compound  space group  method  result
AlB$_2$N$_2$P  I$\bar{4}$m2, #119  PBEsol  cell volume V 111.6 Å³; number of formula units Z 2; volume per atom 9.300 Å³
Tl$_2$MnSnS$_4$  I$\bar{4}$2m, #121  r2SCANh  cell volume V 408.2 Å³; number of atoms in the cell 16; volume per atom 25.51 Å³
Sn5Si  P-62m  rev-vdW-DF2  cell volume V 163.2 Å³; number of formula units Z 1
rock-salt calcia  Fm$\bar{3}$m, #225  PBEsol  cell volume V (8 atoms) 108.4 Å³; volume per atom 13.55 Å³
CuSn$_3$O$_4$  P4mm, #99  rev-vdW-DF2  cell volume V 267.0 Å³; number of formula units Z 2
Sr$_3$Hg$_3$Sb$_4$  P2$_1$/m, #11  r2SCAN  cell volume V (Z = 2) 647.0 Å³; volume per atom 32.35 Å³
Cs$_6$Au$_2$I$_3$Br  C2/m, #12  r2SCAN+rVV10  cell volume V 1225 Å³; number of formula units Z 2
In2Al2NP3  C2  GFN1-xTB (tight binding)  cell volume V 338.2 Å³; number of formula units Z 2
K2Li2SiO4  P-1  r2SCAN  cell volume V (18 atoms) 236.0 Å³
MgCd$_2$PbSSe$_3$  Pm, #6  LDA  cell volume V 211.6 Å³; number of atoms in the cell 8
Ba$_2$HfTaO$_6$  P4/mmm, #123  r2SCAN  cell volume V 141.3 Å³; number of atoms in the cell 10
Nb3Ru4Ti  I4/mmm  AM05  cell volume V (16 atoms) 241.0 Å³
YZr3  Pm-3m  revPBE  cell volume V (Z = 1) 101.9 Å³
NaSr$_2$SbO  P4/mmm, #123  HSE06  cell volume V 123.4 Å³; number of atoms in the cell 5
Hf$_2$N$_2$Te  P$\bar{3}$m1, #164  r2SCAN  cell volume V (Z = 1) 81.75 Å³
In$_2$TeS  P2$_1$/m, #11  LDA  cell volume V 426.1 Å³; number of atoms in the cell 16; volume per atom 26.63 Å³
Sc$_6$AlN$_7$  Immm, #71  HISS  cell volume V 303.3 Å³; number of atoms in the cell 28
CaTe$_2$  Pnnm, #58  r2SCAN  cell volume V 223.3 Å³; number of atoms in the cell 6
Y$_2$IrO$_5$  P$\bar{4}$m2, #115  r2SCAN  cell volume V 825.6 Å³; number of formula units Z 8; volume per atom 12.90 Å³
HfTi$_2$O$_6$  C2/m, #12  r2SCAN  cell volume V 206.8 Å³; number of formula units Z 2; volume per atom 11.49 Å³
orthorhombic beryllium silicon nitride  -  r2SCAN  cell volume V (Z = 4) 133.3 Å³; volume per atom 8.330 Å³
Ta$_3$NbW$_2$C$_6$  P$\bar{6}$2m, #189  PET-OMat-S (machine-learned potential)  cell volume V 135.0 Å³; number of formula units Z 1
AgS  F-43m  MS2  cell volume V (Z = 4) 180.9 Å³
Hf$_2$Au  I4/mmm, #139  PET-MAD-S 1.6 (machine-learned potential)  cell volume V 121.5 Å³; number of formula units Z 2; volume per atom 20.25 Å³
Sc$_{31}$CrAg$_{32}$  Im$\bar{3}$m, #229  r2SCAN  cell volume V (128 atoms) 2538 Å³
manganese metagermanate ilmenite  -  r2SCAN  cell volume V (hexagonal axes, Z = 6) 313.2 Å³
KRbTiBrCl$_5$  Imm2, #44  PBEsol  cell volume V (Z = 2) 490.4 Å³
TiTaSi$_3$C$_5$  P3m1, #156  LDA  cell volume V (Z = 1) 114.2 Å³
MgNi2Al  P4/mmm  HSE06  cell volume V 51.10 Å³; number of formula units Z 1
HfSn$_2$O$_6$  P$\bar{3}$1m, #162  r2SCANh  cell volume V 107.9 Å³; number of formula units Z 1
HfAsS  Immm, #71  r2SCAN  cell volume V (12 atoms) 226.2 Å³; volume per atom 18.85 Å³
Ag2GaAlSe4  I-4  r2SCAN  cell volume V 395.5 Å³; number of atoms in the cell 16